[DFT-r2SCAN] LiScPd2 intermetallic (P4/mmm, no. 123): L* = 78, CIE 1976 a* coordinate = 1, b* (CIELAB color) = 1, chroma (C*ab) = 2
[DFT-r2SCAN] NaCd2ScSe3S (Cm, no. 8): average nearest-neighbor distance at the 4-coordinate Sc site = 2.534 Å
[DFT-r2SCAN] LaY3O6 (lanthanum yttrium oxide) (Ia-3, no. 206): electron Fröhlich coupling constant = 2.11, e⁻ polaron binding energy = 145 meV, e⁻ polaron eff. mass = 0.85 m_e, mean energy of the longitudinal polar phonons = 67 meV
[DFT-r2SCAN] Sc2TiS4 (scandium titanium sulfide) (C2/m, no. 12): hole effective mass along the b axis = 0.84 m_e, effective hole mass along a direction tilted 13° from the normal to the b–c plane = 1.3 m_e, hole effective mass at 13 degrees from the crystallographic c direction = 4.5 m_e
[DFT-r2SCAN] CsCaP3O9 (Pnma, no. 62): modulus of rigidity = 21.0 GPa, Young's modulus of elasticity = 52.7 GPa, negative ratio of transverse to axial strain = 0.25, crystal density = 2.83 g cm⁻³, incompressibility K = 32.3 GPa, universal anisotropy factor AU = 1.4
[DFT-r2SCAN] Al4RhF15 (aluminum rhodium fluoride) (R-3c, no. 167), (01-12) surface: specific surface energy = 1.19 J/m²
[HSE06 + spin-orbit coupling] GeP2Se6 (R3, no. 146), electron carriers: peak relaxation-time-normalized power factor at 300 K with S at least 100 μV K⁻¹ in absolute value = 1.8 ×10¹⁰ W/(m K² s), peak relaxation-time-normalized power factor at 600 K with S at least 100 μV K⁻¹ in absolute value = 20 ×10¹⁰ W/(m K² s)
[r²SCAN+rVV10] Tl5ScS4 (thallium scandium sulfide) (C2/m, no. 12): shortest Sc–S bond length = 2.62 Å, shortest Tl–S bond length = 2.81 Å
[r²SCAN+rVV10] ZrSiTe4 (Cmc21, no. 36), 600 K: median group velocity of heat-carrying phonons along the direction of highest thermal conductivity = 1.5 km/s, τ_median of heat carriers along the axis of largest κ = 11 ps
[DFT-r2SCAN] CaPt2AlGe (calcium platinum aluminum germanide) (P4/nmm, no. 129): Vzz(Ca) = 0.98 ×10²¹ V/m², quadrupole asymmetry parameter for calcium = 0.00, absolute value of the nuclear quadrupole coupling constant of calcium = 0.967 MHz, highest ν_NQR(Ca) = 0.207 MHz, Vzz(Al) = -0.81 ×10²¹ V/m², quadrupole asymmetry parameter for aluminum = 0.00
[DFT-r2SCAN] Ba3Mg2As2F4 (I4/mmm, no. 139): crystal density = 4.65 g cm⁻³, ΔE vs. competing phases = 1 meV atom⁻¹, cohesive energy = 4.54 eV/atom
[DFT-r2SCAN] Ca6Sn2O (calcium tin oxide) (P-3m1, no. 164): Vzz(Ca) = -0.93 ×10²¹ V/m², quadrupole asymmetry parameter for calcium = 0.94, absolute value of the nuclear quadrupole coupling constant of calcium = 0.918 MHz, highest ν_NQR(Ca) = 0.178 MHz, Vzz(Sn) = 3.80 ×10²¹ V/m², quadrupole asymmetry parameter for tin = 0.00
[DFT-r2SCAN] ordered AuBSe0.5S1.5 (C2, no. 5): NLO coefficient d_powder = 33.4 pm/V, d_max for E(2ω) ∥ E(ω) = 58.5 pm/V, Miller's delta = 0.056 pm/V
[r²SCAN+rVV10] LiIn5I6 (lithium indium iodide) (C2/m, no. 12): ΔEf = -0.61 eV/atom
[Boltzmann equation in PET-MAD, on a structure that the potential relaxed and DFT didn't] Ag2MgSnTe4 (silver magnesium tin telluride) (I-4, no. 82), temperature: 300: ratio of coherences' conductivity κC to total lattice thermal conductivity at 300 K (Boltzmann equation, machine-learned force field) = 5.83 %, relative weight of the four-phonon channel in the scattering of phonons that carry heat, from MLIP-based Boltzmann transport at 300 K = 27.3 %, phonon mean-free-path at a normalised accumulated thermal conductivity of 0.5 at 300 K (Peierls–Boltzmann equation, ML interatomic potential) = 61.4 nm, κ_lat (a axis, 300 K, MLIP-BTE) = 1.22 W/m·K, bb component of the lattice thermal conductivity tensor at 300 K (BTE with MLIP force constants) = 1.22 W/m·K, c-axis lattice thermal conductivity at 300 K from the Boltzmann transport equation with a machine-learned potential = 1.23 W/m·K
[DFT-HSE06] fischesserite Ag3AuSe2, Br at the Se position: (+1/0) level relative to the valence band maximum = 0.89 eV, (+1/0) level's depth below the conduction band minimum = 0.00 eV